DFT results

1. Zn₇BeTeSe₇ (space group P1): DFT-r2SCAN calculated density 5.26 g/cm3, E_coh 2.94 eV per atom
2. Au2Se (space group Cmcm): DFT-PBEsol calculated density 11.82 g/cm3, mean nearest-neighbour distance 2.525 Å, a 4.431 Å, lattice parameter b 8.195 Å, c 7.316 Å, Au-site bond distance averaged over the first neighbor shell 2.714 Å
3. KTlS (space group P2₁/m): r2SCAN+rVV10 calculated density 4.97 g/cm3, ΔE vs. competing phases -28 meV atom⁻¹, E_coh 3.00 eV per atom
4. Lu₃Zr₄Pd₄ (space group I4/mmm): DFT-r2SCAN calculated density 9.45 g/cm3, ΔE vs. competing phases 66 meV atom⁻¹, E_coh 5.33 eV per atom, DOS(EF) 0.62 per eV per atom